crystal  space group  method  result
Ta6AlGaP  P-6, No. 174  rev-vdW-DF2  density of states within about 0.2 eV of the Fermi level 0.535 states/eV per atom
In4NPSb2  R3m  DFT (PBEsol)  density of states within about 0.2 eV of the Fermi level 0.178 states/eV per atom
TaPd  P4/nmm, No. 129  HSE06 hybrid DFT  density of states within about 0.2 eV of the Fermi level 0.359 states/eV per atom; mean Fermi velocity 6.083 10⁵ m/s
Ag5Ga3  C2/m, No. 12  HSE06 hybrid DFT  density of states within about 0.2 eV of the Fermi level 0.230 states/eV per atom